DFT results

Calculations on Fe2BiSi2O9 (P1, no. 1) with r2SCAN+U+rVV10 yield a net moment of 0.07 μB/atom. With r2SCAN meta-GGA, we obtain for Sr3RhPt2Sn3 (P-62m) a net moment of 0.00 μB/atom. With r2SCAN+rVV10, we obtain for titanium sulfide (Ti3S4) (P-3m1, no. 164) (remark: the magnetic order is undecided) a net moment of 0.00 μB/atom. With r2SCAN meta-GGA, we obtain for intermetallic Co2IrAl3 (P4/mmm, no. 123) a net moment of 0.10 μB/atom. Calculations on VWSe4 (P-6m2) with r2SCAN+rVV10 yield a net moment of 0.17 μB/atom. Calculations on TiCr2Te2Se2 (Cm, no. 8) (1 + 1 superlattice) with vdW-DF2 yield a net moment of 1.08 μB/atom. With r2SCAN+U, we obtain for nickel titanium oxide (Ni3TiO5) (P1, no. 1) a net moment of 0.00 μB/atom. With r2SCAN meta-GGA, we obtain for intermetallic Sc2Co2Ni15 (R-3m, no. 166) a net moment of 0.59 μB/atom. Calculations on B2 CoFe (Pm-3m, no. 221) with r2SCAN meta-GGA yield a net moment of 2.41 μB/atom. As measured, it has a saturation moment per atom of 2.35 μB (CuZn type, 0 K, ordered state). With r2SCAN meta-GGA, we obtain for PdAuTeO6 (C2/c) a net moment of 0.00 μB/atom. With r2SCAN+rVV10, we obtain for CuSb2F8 (C2/m, no. 12) a net moment of 0.00 μB/atom. Calculations on radium neptunium oxide (Ra3NpO6) (C2/m, no. 12) with r2SCAN meta-GGA yield a net moment of 0.00 μB/atom. With r2SCAN+rVV10, we obtain for molybdenum selenide (Mo2Se5) (C2/m, no. 12) a net moment of 0.00 μB/atom. With r2SCAN meta-GGA, we obtain for U2N2Se (P-3m1, no. 164) a net moment of 0.00 μB/atom. With r2SCAN meta-GGA, we obtain for ScCoAlB6 (Pmma) a net moment of 0.00 μB/atom. Calculations on C15 LaRu2 (Fd-3m) with MS2 yield a net moment of 0.09 μB/atom.